Simulation summary

- Ta4SiCN2 (Pmm2): DFT (PBEsol) volume 12.2 Å3/atom
- monoclinic RuAgSb$_{6}$ (C2/m), 99Ru nuclear gamma resonance (NGR) spectrum: r2SCAN+rVV10 δ$_{IS}$ (Ru, rel. to Ru metal) -0.46 mm/s, signed quadrupole coupling constant (QCC) of Ru 0.21 mm/s, EFG V$_{zz}$ (Ru) 2.75 ×10²¹ V/m², Ru quadrupolar asymmetry parameter η$_{Q}$ 0.43
- monoclinic Li$_{3}$DyBi$_{2}$S$_{6}$ (C2/m): DFT (r2SCAN) (remark: 4f levels left out) E$_{hull}$ 2 meV atom⁻¹, density ρ 5.19 g/cm^3, ΔE$_{f}$ with SOC -1.221 eV/atom
- orthorhombic CoAuInSb (Pmn2$_{1}$): PET-OMat-S (machine-learned potential) volume 20.2 Å3/atom
- orthorhombic lanthanum polyphosphate (LaP$_{3}$O$_{9}$) (C222$_{1}$): r2SCAN shifted to the HSE06 gap refractive index for 589 nm light polarised parallel to the a-axis 1.61, b-axis refractive index at 589 nm 1.60, n (E ∥ c, λ = 589 nm) 1.58 [measured: LaP3O9 (amorphous): refractive index = 1.6 (at 546.06 nm, melt-quenched glass), refractive index = 1.6 (at 546.1 nm)]
- C2/c V2Se9(110) on F-43m ZnS(110): r2SCAN+rVV10 separation work 0.30 J/m^2, minimum interfacial distance 2.45 Å, interface dipole (ID) -0.36 eV
- rutile tin(IV) oxide, P at the O position: hybrid DFT (HSE06) (remark: further charges may be stable) trap level E$_{t}$ − E$_{v}$ (3+/+) 2.25 eV, trap depth E$_{c}$ − E$_{t}$ (3+/+) 0.59 eV, trap depth E$_{c}$ − E$_{t}$ (+/0) 0.03 eV
- cubic Fr$_{2}$RbIrF$_{6}$ (Fm$\bar{3}$m): DFT (r2SCAN) m$_{e}$* 2.50 m0
- monoclinic Tl$_{2}$PbI$_{4}$ (C2/m): DFT (PBEsol) volume 40.8 Å3/atom
- monoclinic Ti$_{2}$Pd$_{4}$Zn$_{3}$ (C2/m): DFT (r2SCAN) G-modulus 51.0 GPa, Young's modulus of elasticity 138 GPa, Poisson ratio 0.36, density ρ 9.12 g/cm^3, hydrostatic bulk modulus 160 GPa, A$_{U}$ 1.7
- monoclinic Tl$_{3}$SbS$_{3}$ (Cm): DFT (PBEsol) lowest optical phonon frequency at Γ (imaginary shown as negative) -30.04 cm^-1
- tetragonal ZrAu$_{2}$(110) slab (I4/mmm), top layer ZrAu$_{2}$, then ZrAu$_{2}$: DFT (r2SCAN) surface energy γ 1.21 J/m^2
- tetragonal Hf$_{2}$FeCoIr$_{2}$Ga$_{2}$ (P$\bar{4}$m2): DFT (r2SCAN) B$_{0}$ 154 GPa
- rhombohedral TiSnPtS$_{6}$ (R3), pressure: 4 GPa: SCAN+rVV10 calculated minimum direct energy gap 0.771 eV
- Hf2Ti4NbN7 (I4mm): hybrid DFT (HSE06) electronic density of states near the Fermi level (within about 0.4 eV) 0.312 states/eV per atom
- orthorhombic zirconium(II) iodide (ZrI$_{2}$) (Pmn2$_{1}$): r2SCAN with spin–orbit coupling (remark: The undoped crystal's own electrons and holes change the coefficient by 10 μV/K or more up to 10¹⁸ per cm³ at 300 K, up to 10²⁰ at 600 K and up to 10²⁰ at 900 K, and the second set's often at heavier doping and lower temperature too. Those values, of which some even have their sign reversed, hang on the gap, and on giving electrons and holes the same relaxation time. r2SCAN usually makes a gap too narrow. HSE06 gives these bands a gap of 0.65 eV) undoped conductivity σ divided by scattering time τ at 300 K 0.017 ×10¹⁸ per Ω m s, undoped conductivity σ divided by scattering time τ at 600 K 0.70 ×10¹⁸ per Ω m s, undoped conductivity σ divided by scattering time τ at 900 K 2.8 ×10¹⁸ per Ω m s
- beta-Si3N4 (P63/m), Au on Si's site: DD-RSH-CAM trap level E$_{t}$ − E$_{v}$ (+/0) 1.07 eV, trap depth E$_{c}$ − E$_{t}$ (+/0) 5.85 eV, trap level E$_{t}$ − E$_{v}$ (0/-) 1.85 eV, trap depth E$_{c}$ − E$_{t}$ (0/-) 5.07 eV, trap level E$_{t}$ − E$_{v}$ (-/2-) 2.75 eV, trap depth E$_{c}$ − E$_{t}$ (-/2-) 4.16 eV
- tetragonal BaFe$_{2}$GeSe$_{6}$ (P4/ncc): DFT (r2SCAN) E$_{form}$ -0.78 eV/atom
- Hf3NiRu2GaAl2 (Amm2): DFT (r2SCAN) L* 77, a* value 4, b* value -1, CIELAB chroma C* 5
- tetragonal VGeAs (I4mm): hybrid DFT (HSE06) (remark: doubtful: the run may have ended in a false, metastable or unconverged electronic or spin state) lowest optical phonon frequency at Γ (imaginary shown as negative) 171.3 cm^-1
- triclinic TlAg$_{2}$TcBr$_{8}$ (P$\bar{1}$): hybrid DFT (HSE06) calculated E$_{g}$ 0.39 eV
- tetragonal LaEuPo$_{2}$ (P4/mmm), +1.5% [001]/[100] shear strain: DFT (PBEsol) lowest optical phonon frequency at Γ (imaginary shown as negative) 37.12 cm^-1
- monoclinic Ca$_{3}$Sn$_{2}$PbTe$_{6}$ (C2/m): PET-OMat-S (machine-learned potential) B$_{0}$ 39 GPa
- ZrTi3N4 (Cmmm): DFT (r2SCAN) minimum Ti–N interatomic distance 2.11 Å, minimum Zr–N interatomic distance 2.22 Å